First-principles data

GeO2 (space group I-42d, No. 122) by DFT-HSE06 → unit cell volume (24 atoms) 313.4 Å³
KAsO3 (space group I4132, No. 214) by DFT-r2SCAN → unit cell volume (40 atoms) 488.4 Å³
VCr2Fe6 (space group Immm) by MACE-MPA-0 (machine-learned potential) → cell volume V 214.2 Å³, number of formula units Z 2
Rb3LaCl6 (space group C2/m, No. 12) by SevenNet-0 (machine-learned potential) → unit cell volume (20 atoms) 766.3 Å³
UPSe (space group P4/nmm, No. 129) by r2SCAN+rVV10 → unit cell volume 128.6 Å³, number of formula units Z 2, volume per atom 21.44 Å³
Mg3Hg (space group Pm-3m, No. 221) by DFT-r2SCAN → unit cell volume 82.52 Å³, number of formula units Z 1
fluorite-type NiSi2 by DFT-PBE → unit cell volume (12 atoms) 161.3 Å³
PdPtS2 (space group Pmmm, No. 47) by DFT-r2SCAN → volume of the conventional unit cell (4 atoms) 75.12 Å³
Mg2PtGaO6 (space group R3, No. 146) by DFT-r2SCAN → volume of the unit cell (hexagonal axes, Z = 3) 305.9 Å³, volume per atom 10.20 Å³
CrCu5 (space group Cmmm, No. 65) by PET-OMat-S (machine-learned potential) → unit-cell volume (12 atoms) 147.5 Å³
BiSb3Se6 (space group Pm, No. 6) by rVV10 → cell volume V (10 atoms) 287.0 Å³
Hf2ZrO5Se (space group P21/c, No. 14) by r2SCAN+rVV10 → cell volume 455.4 Å³, number of atoms in the cell 36, volume per atom 12.65 Å³
CuYS2 (space group Pnma, No. 62) by DFT-PBEsol → unit-cell volume (Z = 4) 311.3 Å³, volume per atom 19.46 Å³
xenotime-type ScAsO4 by DFT-HSE06 → cell volume V (24 atoms) 278.7 Å³
TlCu2O2 (space group Imma) by DFT-r2SCAN → volume of the unit cell 300.4 Å³, number of atoms in the cell 20
CaCuTe2 (space group P4/mmm) by MACE-MPA-0 (machine-learned potential) → cell volume 110.6 Å³, number of atoms in the cell 4